Simulation summary

monoclinic TlAlCr2O8 (space group No. 12); r2SCAN; unit-cell volume: 358.8 Å³; number of atoms in the cell: 24; volume per atom: 14.95 Å³
monoclinic K2Tl10U3O15 (space group No. 8); r2SCAN; unit-cell volume (Z = 2): 1184 Å³; volume per atom: 19.73 Å³